## CsC₄O₂N₂H₃S [C2/m, monoclinic]
r²SCAN results
elastic constant (C11): 15.3 GPa
elastic constant (C12): 6.6 GPa
elastic constant (C13): 9.3 GPa
elastic constant (C22): 75.1 GPa
elastic constant (C23): 12.7 GPa
elastic constant (C33): 31.3 GPa

## ScPtAu2 [I4/mmm]
r²SCAN results
states at the Fermi level: 0.41 per eV per atom

## Co₂CuIn₂ [I4/mmm, tetragonal], +1.2% uniaxial strain along [100]
GGA-PBEsol results
density of states within about 0.2 eV of the Fermi level: 0.873 states/eV per atom
spin polarisation near the Fermi level: -63.23 %
largest spin moment on one atom: 1.493 μB
energy relative to the unstrained cell: 0.254 meV/atom
uniaxial stress, positive in tension: 0.334 GPa

## CsMnICl₂ [R3̄m, rhombohedral]
HSE results
sizes of the largest moments within atomic spheres (Mn): 4.48 μB